NiVO3 (space group Cmcm) was studied in r2SCAN meta-GGA, where its unit-cell volume equals 269.8 Å³ and its number of atoms in the cell equals 20. Ca4MnF10 (space group R-3m) was studied in r2SCAN+U, where its cell volume (hexagonal axes) equals 586.4 Å³ and its number of atoms in the cell equals 45. Y5Ga4 (space group C2/m) was studied in HSE06 hybrid DFT, where its unit cell volume equals 450.0 Å³ and its number of atoms in the cell equals 18. the gallium bismuth antimonide Ga15BiSb16 (space group I-43m, #217) was studied in r2SCAN+rVV10, where its cell volume V equals 1886 Å³, its number of atoms in the cell equals 64 and its volume per atom equals 29.47 Å³. Within vdW-DF-cx, the sodium calcium bismuth iodide NaCaBiI6 (space group P312, #149) is found to have a cell volume (Z = 1) of 368.2 Å³ and a volume per atom of 40.91 Å³. Al6NP3As2 (space group Pm) was studied in DFT (PBEsol), where its unit cell volume equals 229.5 Å³ and its number of atoms in the cell equals 12. Within HSEsol, cesium silver indium chloride double perovskite (space group Fm-3m, #225) is found to have a unit-cell volume of 1124 Å³ and a number of formula units Z of 4. La3GeS2 (space group Immm, #71) was studied in r2SCAN+SOC, where its volume of the conventional unit cell equals 329.9 Å³ and its number of formula units Z equals 2. Within HSE06+D3(BJ), bismuth tribromide (space group R-3, #148) is found to have a unit cell volume (hexagonal axes) of 810.9 Å³ and a number of formula units Z of 6. Within r2SCAN meta-GGA, tantala (space group Cmmm, #65) is found to have a unit cell volume of 194.0 Å³ and a number of formula units Z of 2. TlYTe2 (space group R-3m) was studied in r2SCAN+rVV10, where its unit cell volume (hexagonal axes) equals 409.3 Å³, its number of atoms in the cell equals 12 and its volume per atom equals 34.11 Å³. K2PmBiSe4 (space group P2/m) was studied in r2SCAN+rVV10, where its volume of the unit cell (8 atoms) equals 240.1 Å³. Ti3Zn2 intermetallic (space group I4/mmm, #139) was studied in r2SCAN meta-GGA, where its unit-cell volume equals 157.7 Å³ and its number of atoms in the cell equals 10. Within r2SCAN meta-GGA, Sc2VN3 (space group C2/m) is found to have a cell volume of 251.0 Å³, a number of formula units Z of 4 and a volume per atom of 10.46 Å³. Within PET-OMat-S (machine-learned potential), the lead bismuth telluride PbBi2Te4 (space group I-4m2, #119) is found to have a unit-cell volume (14 atoms) of 520.8 Å³. Within optPBE-vdW, AlSnSbTe4 (space group R3m) is found to have a cell volume V (hexagonal axes, 21 atoms) of 671.0 Å³ and a volume per atom of 31.95 Å³.